Within GGA-PBE, NaCl-type scandium monosulphide is found to have a unit cell volume of 141.6 Å³ and a number of atoms in the cell of 8.
Within r²SCAN, Ba3AgCrN3 [P63/m] is found to have a unit cell volume of 376.6 Å³ and a number of formula units Z of 2.
Within GGA-PBEsol, orthorhombic Nb<sub>2</sub>W<sub>3</sub> intermetallic [Fmmm, No. 69] is found to have a volume of the conventional unit cell of 326.0 Å³, a number of atoms in the cell of 20 and a volume per atom of 16.30 Å³.
Within r²SCAN, orthorhombic SrZnOTe [P2<sub>1</sub>2<sub>1</sub>2<sub>1</sub>, No. 19] is found to have a cell volume V (Z = 4) of 369.8 Å³.